Simulation summary

Calculations on a-Mo59Nb25Ti16 (at.%) with r²SCAN (remark: a learned potential made the glass; some cells are partly ordered; this method failed its lab check) yield a κ_total(600 K) of 14.2 W/(m K).